Pb₅S₁₇Sb₈ [C2/c] | r2SCAN, of the electrons alone, at long wavelengths | birefringence 0.568 | refractive index 3.173
As₂La₄O₉ [P1] | r2SCANh, of the electrons alone, at long wavelengths | birefringence 0.044 | refractive index 1.814
Cu₂GaInS₄ [I-42m] | r2SCANh, of the electrons alone, at long wavelengths | birefringence 0.048 | refractive index 2.612